Calculated properties

Formula & Space group & System & Functional & Result \\
\hline
Ca2ZnN2(001) grown on KBr(100) & - & - & r²SCAN+rVV10 with HSE06 band edges & valence offset (film less substrate) 3.91 eV; conduction offset (film less substrate) -0.00952 eV \\
Sc3PtIn3Sn2 & P-62m & - & DFT-r2SCAN & electrons per atom (filled shells, Sc 3d) 1.9; band centre from the Fermi level (filled shells, Sc 3d) -2.01 eV; electrons per atom (filled shells, Pt 5d) 9.0; band centre from the Fermi level (filled shells, Pt 5d) -4.17 eV; electrons per atom (filled shells, In 5s) 1.1; band centre from the Fermi level (filled shells, In 5s) -6.75 eV \\
MnO3Zr & Ibca, orthorhombic & - & r²SCAN+U & largest atomic moment 4.20 μB; magnetisation 0.00 T; lead of parallel spins over the best other order -12 meV per magnetic atom \\
LiScO2 & I41/amd & wavelength: 589 & HSE06 with independent particles, at long wavelengths & long-wave refractive index by independent particles on HSE06's bands 1.87; long-wave birefringence by independent particles on HSE06's bands 0.011 \\
Ga9Ni4Sc11 & Cmmm, orthorhombic & - & DFT-r2SCAN & mean Bader charge (Sc) 1.44 e; mean Bader charge (Ni) -1.36 e; mean Bader charge (Ga) -1.15 e \\
Ag2SnTe4Zn & I-42m, tetragonal & - & r²SCAN+rVV10 & rms displacement along one axis at 0 K (Ag) 0.054 Å; rms displacement along one axis at 0 K (Zn) 0.053 Å; rms displacement along one axis at 0 K (Sn) 0.041 Å; rms displacement along one axis at 0 K (Te) 0.043 Å \\
As2La6S3Si & C2/m, monoclinic & - & r²SCAN+rVV10 & calculated band gap 0.00 eV \\
AgS4Sc2 & Fd-3m, cubic & - & DFT-r2SCAN & volume 21.8 Å³ per atom \\